| formula | space group | functional | result |
|---|---|---|---|
| MnCo | P4/mmm | r2SCAN meta-GGA | cell volume 23.66 Å³; number of formula units Z 1; volume per atom 11.83 Å³ |
| ZnAu2SnTe3S | Cm, #8 | r2SCAN+rVV10 | cell volume (Z = 2) 456.0 Å³; volume per atom 28.50 Å³ |
| Hf8O15 | P1, #1 | r2SCAN meta-GGA | cell volume 265.0 Å³; number of formula units Z 1 |
| NaLi4NBr2 | R-3m | DFT (PBEsol) | cell volume (hexagonal axes) 390.6 Å³; number of formula units Z 3 |
| MgPtIn | I4mm, #107 | r2SCAN meta-GGA | cell volume (Z = 2) 107.3 Å³; volume per atom 17.88 Å³ |
| SrFeAl2 | P2_1/m, #11 | DFT (PBEsol) | cell volume 165.0 Å³; number of atoms in the cell 8 |
| CuSi2 | P4/mmm, #123 | PET-OMat-S (machine-learned potential) | cell volume (3 atoms) 42.60 Å³ |
| HgZnTe2 | I-42d, #122 | r2SCAN meta-GGA | cell volume 507.4 Å³; number of formula units Z 4; volume per atom 31.71 Å³ |
| CaPb3 | Pm-3m | PET-OMAD-S (machine-learned potential) | cell volume 115.0 Å³; number of atoms in the cell 4 |
| ScBi2AlO6 | Imm2, #44 | DFT (PBE) | cell volume (20 atoms) 262.7 Å³ |
| SrGeF6 | P4_2/m, #84 | r2SCAN meta-GGA | cell volume (Z = 2) 214.4 Å³ |
| Sr2MgCdAl8 | Immm, #71 | HSE06 hybrid DFT | cell volume 540.6 Å³; number of atoms in the cell 24 |
| L12 TaRh3 | Pm-3m, #221 | DFT-LDA | cell volume (Z = 1) 55.72 Å³ |
| NbWB | P2_1/m, #11 | r2SCAN meta-GGA | cell volume (6 atoms) 77.54 Å³ |
| Sr4PtO6 | R-3c, #167 | r2SCAN meta-GGA | cell volume (hexagonal axes) 980.1 Å³; number of formula units Z 6 |
| AlN | Fm-3m | PBE+D3(BJ) | cell volume (8 atoms) 65.71 Å³ |
| BaTa10W12As4 | P4/mmm | r2SCAN+rVV10 | cell volume 490.6 Å³; number of atoms in the cell 27 |
| MgGaAlSe4 | I-4, #82 | PET-MAD-S 1.6+D3(BJ) (machine-learned potential) | cell volume 349.9 Å³; number of atoms in the cell 14 |
| CaSrTi2O6 | Pmm2, #25 | PBE+U | cell volume 121.5 Å³; number of atoms in the cell 10; volume per atom 12.15 Å³ |
| IrSF | P3m1 | DFT-LDA | cell volume (3 atoms) 43.29 Å³; volume per atom 14.43 Å³ |
| K2InSb2 | Cmcm, #63 | r2SCAN+rVV10 | cell volume (40 atoms) 1508 Å³; volume per atom 37.69 Å³ |
| RbMgP | P4/nmm, #129 | r2SCAN meta-GGA | cell volume (Z = 2) 160.6 Å³ |
| fluorite-type PtSn2 | - | HSE06 hybrid DFT | cell volume (12 atoms) 271.2 Å³ |
| Pd5GeP | P4/mmm, #123 | HSEsol | cell volume 100.5 Å³; number of formula units Z 1 |